DFT results

Q: What does DFT-r2SCAN give for HfNiAl (No. 189)?
A: The bulk modulus is 158 GPa.